crystal & space group & case & functional & remark & result \\
\hline
Pt₃Hf₂ & No. 139 & - & r²SCAN & - & plasma frequency ωp 4.88 eV; √⟨v_F²⟩ 6.30 ×10⁵ m/s; ρ·λ 13.4 ×10⁻¹⁶ Ω m²; lowest Drude plasma frequency 4.12 eV; ħω_p (max) 5.21 eV; ρ × λ (best axis) 11.7 ×10⁻¹⁶ Ω m² \\
CoCd4In7Sn4As16 & I-4 & - & r2SCAN+rVV10 & - & shear elastic modulus 24 GPa; E 63 GPa \\
Ti2PtGe2 & C2/m & - & r²SCAN & - & Ti 3d contribution to N(EF) in states per eV per Ti atom 1.05; Pt 5d contribution to N(EF) in states per eV per Pt atom 0.21; Ge 4s contribution to N(EF) in states per eV per Ge atom 0.010; Ge 4p contribution to N(EF) in states per eV per Ge atom 0.11 \\
Hg2CdZnS4 & I-42m & (001) surface, ending in half a plane of Hg over 2 S & r²SCAN & - & mean of the two principal surface stresses (tension positive) 0.1 N/m \\
Pu₂Cl₃F₂ & No. 12 & - & r2SCAN+U & - & magnetic moment 1.6 Bohr magnetons per atom \\
MoGa₂O₅ & No. 12 & - & r²SCAN & - & V/N 12 A^3/atom \\
Co₄Si₇ & No. 166 & double counting: fixed, bands: r2scan, kelvin: 600 & r2SCAN+DMFT at 600 K with a fixed double counting & - & minimum of the magnetic-ion character at the VBM and at the CBM (DMFT, 0 if gapless or if the gap is set by a wide band) 0.00 % \\
IrMgSb & No. 216 & - & r²SCAN & - & V/N 20 A^3/atom \\
InBiSe₃ & No. 62 & - & r2SCAN+rVV10 & - & elastic tensor component C11 51.2 GPa; elastic tensor component C12 25.8 GPa; elastic tensor component C13 28.0 GPa; elastic tensor component C22 74.2 GPa; elastic tensor component C23 19.5 GPa; elastic tensor component C33 50.5 GPa \\
Pmmn CuTe(001) on I-42d ZnGeAs2(110) & - & - & r2SCAN+rVV10 & - & shortest interatomic distance across the interface 3.27 angstrom; interface dipole -0.24 eV \\
NASICON-type SrZr₄P₆O₂₄ & - & Tb_Sr & r2SCAN with HSE06 band edges & - & zero-phonon line for hole capture in charge state 0 5.25 eV; reorganization energy for hole capture by the q = 0 defect 0.75 eV; mean phonon energy Eph for capture of a hole by the 0 charge state 94 meV; crossing-point barrier for nonradiative multiphonon hole capture by the center in charge state 0 6.79 eV; free-to-bound emission peak (radiative hole capture, initial q = 0) 4.51 eV; emission linewidth at 300 K for hole capture by the 0 charge state 0.64 eV \\
Bi₂Ca₂Sr₂O & No. 139 & - & r2SCAN+rVV10 & - & avg. Bader vol. (Sr) 21.2 Å3; avg. Bader vol. (Ca) 13.9 Å3; avg. Bader vol. (Bi) 55.2 Å3; avg. Bader vol. (O) 17.4 Å3 \\
Sr2Cu2In & C2/c & - & r²SCAN & - & magnitude of the Cu quadrupole coupling constant 31.4 MHz; highest Cu NQR frequency 15.8 MHz; indium electric field gradient (Vzz) -1.82 ×10²¹ V/m²; In quadrupolar asymmetry parameter ηQ 0.94; magnitude of the In quadrupole coupling constant 33.9 MHz; highest In NQR frequency 5.23 MHz \\
RbH₂I₃O₉ & No. 1 & Ca_Rb, 1a site at x = 0.28, y = 0.63, z = 0.3, in equilibrium with the competing phases the host would decompose into & r2SCAN with HSE06 band edges & - & ΔHf (EF = E_VBM + Eg/2) 2.14 eV \\
HfAg₂BaSe₄ & No. 23 & - & r2SCAN+rVV10 & - & band-gap shift per unit pressure -97.6 meV/GPa; computed bandgap volume deformation potential αV 3.53 eV; computed direct band gap deformation potential ∂Eg,dir/∂ln V 3.90 eV; K 36.1 GPa \\
RuCo₂Sb₄ & No. 14 & - & r2SCAN+rVV10 & - & formation energy -0.1 eV atom⁻¹ \\
BaSr2Ca2O5 & C2/m & - & PBEsol & - & static dielectric constant 31 \\
RhBr₃ & No. 12 & pressurized to 2 GPa & LDA & - & V/N 23 A^3/atom \\
Sc3C2 & R-3c & - & vdW-DF3-opt2 & - & density of electronic states g(E) within roughly 0.4 eV on either side of the Fermi level 0.674 states/eV per atom \\
PuY₂Na₃Te₆ & No. 12 & - & r2SCAN+rVV10 & - & dNN(Y–Te) 3.09 angstrom; dNN(Pu–Te) 3.13 angstrom; dNN(Na–Te) 3.19 angstrom \\
Cu₂LiSi & No. 225 & spin-orbit: if heavy & isotropic Eliashberg theory in r2SCAN & - & isotropic Eliashberg Tc 0.0 K \\
GaFe₃V & No. 63 & - & r²SCAN & - & plasma frequency ωp 3.37 eV; √⟨v_F²⟩ 2.97 ×10⁵ m/s; ρ·λ 15.0 ×10⁻¹⁶ Ω m²; lowest Drude plasma frequency 2.27 eV; ħω_p (max) 3.89 eV; ρ × λ (best axis) 12.0 ×10⁻¹⁶ Ω m² \\
SrAg2F4 & C2/m & - & r2SCAN shifted to the HSE06 gap & - & optical absorption edge at 1 μm⁻¹ (direct transitions only) 3.60 eV; computed onset energy in excess of the band gap Eg 0.51 eV; optical absorption edge at 10 μm⁻¹ (direct transitions only) 5.71 eV; direct optical absorption coefficient α at λ = 589 nm 0.00 per μm; theoretical maximum power conversion efficiency of a 0.5 μm thick solar cell from direct absorption 0.8 % \\
AlIn₃ & No. 166 & - & r²SCAN & - & real part ε1 of the complex permittivity for 633 nm light -47; optical dielectric constant (imaginary part, 633 nm) 14 \\
ZnRhSc & No. 63 & - & r²SCAN & - & zinc electric field gradient (Vzz) 8.53 ×10²¹ V/m²; Zn quadrupolar asymmetry parameter ηQ 0.25; magnitude of the Zn quadrupole coupling constant 25.2 MHz; highest Zn NQR frequency 7.46 MHz \\
NiCu4 & I4/m & -1.2% biaxial strain in the (001) plane & LDA & - & density of electronic states g(E) within roughly 0.2 eV on either side of the Fermi level 0.422 states/eV per atom \\
TiTlCsCl₆ & No. 149 & - & r2SCAN+rVV10 shifted to the HSE06 gap & - & index of refraction at 589 nm for light polarized perpendicular to the c-axis 2.10; refractive index along the c axis at 589 nm 1.87 \\
FeCa₃N₃(001) surface & No. 63 & 7.4 Å thick film & PBEsol+DMFT & - & largest local d moment surviving at long times in the paramagnet 2.828 μB; highest instantaneous on-site magnetic moment of the d electrons 3.085 μB \\
Cd₂MgSe₂S & No. 36 & V_Mg & r2SCAN+rVV10 with HSE06 band edges & - & zero-phonon line for electron capture in charge state -1 1.11 eV; structural relaxation energy after a defect of charge -1 captures an electron 0.47 eV; average vibrational quantum for electron capture by a centre of charge -1 15 meV; Huang–Rhys factor S (lower bound, electron capture, q = -1) 30.6; classical barrier for nonradiative electron capture in the -1 charge state 0.21 eV; luminescence band maximum for radiative capture of an electron by the defect with charge -1 0.64 eV \\
BaRuRhP2 & I-4m2 & neutral B interstitial, 25-atom cell, from the pure elements & SOGGA & doubtful: it includes the strain energy of another functional's geometry & formation enthalpy 1.0 eV \\
InBiS₃ & No. 62 & Hᵢ & r2SCAN+rVV10 with HSE06 band edges & further charges may be stable & zero-phonon line for hole capture in charge state -1 2.02 eV; reorganization energy for hole capture by the q = -1 defect 1.61 eV \\
C2/c Lu2SiO5(10-1) on F-43m InP(110) & - & - & r2SCAN+rVV10 with HSE06 band edges & - & valence band offset of Lu₂SiO₅ with respect to InP -2.42 eV; conduction band offset of Lu₂SiO₅ with respect to InP 2.72 eV \\